HSE06 predicts that gamma-Si3N4 (Fd-3m) has a magnetic moment per atom of 0.00 μB/atom. r2SCAN gives Pt₄Ni₃Hf (I4/mmm) a magnetic moment per atom of 0.34 μB/atom. r2SCAN+rVV10 gives Au₂Cl₃ (Fdd2) a magnetic moment per atom of 0.00 μB/atom. TM predicts that Ni₄Pd₂Pt (R3m) (FM ordering) has a magnetic moment per atom of 0.54 μB/atom. r2SCAN gives Pd₉V₂Mg (P4/mmm) a magnetic moment per atom of 0.00 μB/atom. r2SCAN+rVV10 gives Bi₃CeS₆ (P2₁/m) a magnetic moment per atom of 0.00 μB/atom. PBEsol+SOC gives Rb3CrTe4 (I-43m) a magnetic moment per atom of 0.13 μB/atom. r2SCAN predicts that EuReO4 (Cmcm) has a magnetic moment per atom of 0.00 μB/atom. r2SCAN predicts that Y2Ti2Si3 (C2/c) has a magnetic moment per atom of 0.26 μB/atom. HSE06+D3 gives Cu₄Ge₂HI₄Cl (P3̄m1) a magnetic moment per atom of 0.00 μB/atom. r2SCAN+rVV10 gives Ga₂Ir (Fm3̄m) a magnetic moment per atom of 0.00 μB/atom. r2SCAN+rVV10 predicts that C12H28N6NiO6 (P-1) has a magnetic moment per atom of 0.04 μB/atom.